First-principles data

At the AM05 level, Hg substituting for In (site 2 of 2) in Mg12PtIn3 (P4/mmm) (1 in 6) shows a DOS near E_F (about ±0.4 eV) of 0.407 states/eV per atom.
At the HSE06 level, HfIn2Tl (I-4m2) shows a bulk modulus of 79 GPa.
According to PBEsol, B2 ScCu has a formation enthalpy of -0.28 eV per atom.
According to r2SCAN, PtSi3P2 (P1) (remark: signs depend on the cell's orientation) has a piezoelectric constant d11 of 0.0 pC/N, a piezoelectric constant d12 of -0.1 pC/N, a piezoelectric constant d13 of 0.2 pC/N, a piezoelectric constant d14 of -0.2 pC/N, a piezoelectric constant d15 of 0.3 pC/N and a piezoelectric constant d16 of -1.2 pC/N.
According to r2SCAN+rVV10, ThPbF6 (P2/c) has a per-atom electron population of the occupied Th(5f) states of 0.5, a DOS-weighted average of E − E_VBM over occupied Th 5f states of -2.53 eV, a per-atom electron population of the occupied F(2p) states of 5.5 and a DOS-weighted average of E − E_VBM over occupied F 2p states of -2.42 eV.
According to r2SCAN, the Mössbauer signal from 121Sb nuclei in Pt2Ni5Sb (Fmmm) has an isomer shift at Sb nuclei (InSb standard) of 2.90 mm/s, a Sb Mössbauer quadrupole coupling constant e²qQ of -2.69 mm/s, a main component V_zz of the EFG tensor at Sb of 6.14 ×10²¹ V/m² and a η of the EFG at Sb of 0.28.
At the r2SCAN level, SrFeNiAs2 (I-4m2) shows a normalized volume derivative of the magnetic moment, (V/M)(dM/dV) of 0.54 and a hydrostatic bulk modulus of 66.4 GPa.
According to r2SCAN, CuBi2AgO2S2 (P-4m2) has a Tr(ε_∞)/3 of 10.10.
According to r2SCAN, the (111) surface plane of AlMoFe2 (Fm-3m) (top layer a half layer of Al, then Fe) has a surface energy γ of 2.63 J/m2.
At the HSEsol level, PAs3Te6 (P21/m) shows a theoretical bandgap energy of 0.29 eV.
According to r2SCAN, CuGaF5 (Immm) has a formation enthalpy of -2.38 eV per atom.
According to r2SCAN, the (001) surface plane of ZnCu2SiTe2S2 (C2) (top layer a half layer of Zn, then Te, from the bulk band edges) has a surface ionization potential of 5.01 eV.
According to HSE06, PbNa2GeS4 (I-42m) has a highest phonon frequency at q = 0 for the cell used in the calculation of 388.6 cm⁻¹.
According to r2SCAN+rVV10, face-centered cubic aluminum(110) on top of tetragonal AlInP2(112) [zincblende (110)] has a minimum interfacial distance of 2.35 Å and an interface dipole of -0.568 eV.
According to r2SCAN, Sn4Zr5 (P63/mcm) has an atomic volume of 22.3 Å^3/atom.
At the vdW-DF-C09 level, NbBa2LiO6 (Fm-3m) (remark: doubtful: it includes the strain energy of another functional's geometry) shows a formation enthalpy of -2.70 eV per atom.
At the r2SCAN+rVV10 level, C6H12N5NaO5 (P-1) shows a bulk modulus of 22 GPa.
At the r2SCAN+D4 level, Ga4TeSe3 (P63mc) shows a G-modulus of 18 GPa and a Young's modulus of 45 GPa.
According to LDA, a Ni-on-Ga substitution (Ni_Ga) in β-GaN (1 in 16) has a total spin moment per cell of 3 μ_B and a maximum local spin moment of 1.618 μ_B.
According to r2SCAN, the (101) surface plane of GaCoLu (Pnma) has an adsorption energy of intact NH3 (r²SCAN) of -1.12 eV.
In the lab, WSrO4 (I41/a) shows a linear thermal expansion coefficient of 13.21 10⁻⁶/K (scheelite, along c, 303 K, X-ray powder diffraction). According to r2SCAN, quasi-harmonic to first order, scheelite WSrO4 has an α_V/3 at room temperature (r2SCAN) of 12.0 ppm/K, an average linear thermal expansion coefficient from 300 to 1000 K calculated with r2SCAN of 13.0 ppm/K, a r2SCAN Grüneisen parameter γ at room temperature of 1.19 and an isochoric temperature derivative of pressure at room temperature from r2SCAN of 2.56 MPa/K.
At the r2SCAN+rVV10 and PBEsol+U level, AlInMnTe4 (I-4) shows a maximum longitudinal piezoelectric stress coefficient of 0.11 C/m2, a largest longitudinal piezoelectric modulus d of 2.7 pC/N, a maximum shear piezoelectric charge constant of 6.8 pC/N, an absolute hydrostatic piezoelectric constant d_h of 0.0 pC/N, a maximum longitudinal piezoelectric voltage coefficient of 27.8 mV m/N and a maximum thickness-mode electromechanical coupling coefficient k_t² of 0.2 %.
At the r2SCAN+rVV10 level, Bi2SmTl3Se6 (C2/m) shows a Sm–Se nearest-neighbor distance of 2.93 Å, a Bi–Se nearest-neighbor distance of 2.94 Å and a Tl–Se nearest-neighbor distance of 3.26 Å.
At the r2SCAN level, Mn3Mo3B4 (Amm2) shows a normalized volume derivative of the magnetic moment, (V/M)(dM/dV) of 1.89 and a hydrostatic bulk modulus of 248 GPa.